DFT results

[r2SCAN] Pd14SnSb [P4/mmm]: interband ε2 (0.5 eV) = 103, interband ε2 (0.75 eV) = 57, interband ε2 (1 eV) = 38, interband ε2 (1.25 eV) = 31, interband ε2 (1.5 eV) = 26, interband ε2 (2 eV) = 18
[r2SCAN] Ba2MgAg7 [#115]: interband ε2 (0.5 eV) = 40, interband ε2 (0.75 eV) = 42, interband ε2 (1 eV) = 36, interband ε2 (1.25 eV) = 28, interband ε2 (1.5 eV) = 19, interband ε2 (2 eV) = 10
[r2SCAN] MnFeSi [#156]: interband ε2 (3 eV) = 21, interband ε2 (5 eV) = 8.1
[r2SCAN] VPdB [#63]: interband ε2 (0.5 eV) = 59, interband ε2 (0.75 eV) = 35, interband ε2 (1 eV) = 33, interband ε2 (1.25 eV) = 33, interband ε2 (1.5 eV) = 31, interband ε2 (2 eV) = 28
[r2SCAN] YSc2SnB [P4/mmm]: interband ε2 (3 eV) = 20, interband ε2 (5 eV) = 6.3
[r2SCAN] LaYPd2As2 [P-3m1]: interband ε2 (3 eV) = 11, interband ε2 (5 eV) = 8.0
[r2SCAN] DyPtGe2 [Immm]: interband ε2 (0.5 eV) = 33, interband ε2 (0.75 eV) = 28, interband ε2 (1 eV) = 20, interband ε2 (1.25 eV) = 16, interband ε2 (1.5 eV) = 19, interband ε2 (2 eV) = 19
[r2SCAN] IrCu4Zn [#65]: interband ε2 (3 eV) = 12, interband ε2 (5 eV) = 6.3